With isotropic Eliashberg theory in r²SCAN, we obtain for H6MgRuSc (F-43m, cubic) (spin-orbit: if heavy) a superconducting critical temperature Tc from the isotropic Eliashberg equations of 33.4 K.
Calculations on Cr3Ta4V5 (P-6m2, hexagonal) (spin-orbit: if heavy) with Eliashberg theory (on r²SCAN's linear response, with PBEsol's spin-orbit correction) yield a superconducting critical temperature Tc from the isotropic Eliashberg equations of 0.0 K, an anisotropic Migdal–Eliashberg critical temperature Tc (r²SCAN, SOC-corrected where applicable) of 0.0 K, an electron-phonon coupling constant λ of 0.23, an ω_log (r2SCAN, with any SOC correction) of 22.7 meV, a linear specific heat coefficient γel (r2SCAN, incl. any SOC correction) of 17.67 mJ/(mol K²) and a λep⟨(ħω)²⟩ in r²SCAN, including any correction for spin–orbit coupling of 170 meV².